Computed values

formula & space group & method & remark & result \\
\hline
monoclinic HfZr2O6 & P2_1/c, No. 14 & r²SCAN & - & cell volume per atom 12 Å^3/atom \\
hexagonal RbV3F9 & P6/mmm, No. 191 & r²SCAN+U & - & imaginary part of the interband dielectric function at 0.5 eV 0.27; imaginary part of the interband dielectric function at 0.75 eV 0.01; imaginary part of the interband dielectric function at 1 eV 0.63; imaginary part of the interband dielectric function at 1.25 eV 0.79; imaginary part of the interband dielectric function at 1.5 eV 0.17; imaginary part of the interband dielectric function at 2 eV 0.00 \\
tetragonal ordered Cs0.75K0.25AgF3 & P422, No. 89 & LDA & - & computed E_gap 0.0 eV \\
YCuSn3 & Pbcm & r²SCAN & - & ⟨V_Bader⟩(Y) 16.6 Å^3; ⟨V_Bader⟩(Cu) 15.6 Å^3; ⟨V_Bader⟩(Sn) 27.9 Å^3 \\
monoclinic IrGa & C2/m, No. 12 & r²SCAN & - & reflectance at 450 nm 51 %; reflectance at 550 nm 50 %; reflectance at 633 nm 48 %; reflectance at 650 nm 47 % \\
Ta2O5-doped ZrO2 glass (16.3 mol% Ta2O5) & - & r²SCAN+rVV10 & a learned potential made the glass & average Born effective charge of O -2.56 e; average Born effective charge of Ta 6.10 e; average Born effective charge of Zr 5.24 e \\
triclinic Cu2WO4 & P-1, No. 2 & r²SCAN + SOC & The undoped crystal's own electrons and holes change the coefficient by 10 μV/K or more up to 10¹⁹ per cm³ at 900 K, and the second set's often at heavier doping and lower temperature too. Those values, of which some even have their sign reversed, hang on the gap, and on giving electrons and holes the same relaxation time. r2SCAN usually makes a gap too narrow. HSE06 gives these bands a gap of 2.29 eV; The holes are so heavy that they may hop rather than move in bands, which the calculation assumes & intrinsic Seebeck coefficient along the direction of highest electrical conductivity at 600 K -801 μV/K; intrinsic Seebeck coefficient along the direction of highest electrical conductivity at 900 K -612 μV/K; intrinsic thermopower along the second most conductive direction at 600 K -425 μV/K; intrinsic thermopower along the second most conductive direction at 900 K -254 μV/K; 600 K undoped thermopower along the axis of third-highest σ -113 μV/K; 900 K undoped thermopower along the axis of third-highest σ -132 μV/K \\
tetragonal Ba2HTeF & I-4m2, No. 119 & r²SCAN+rVV10 & - & cell volume per atom 26 Å^3/atom \\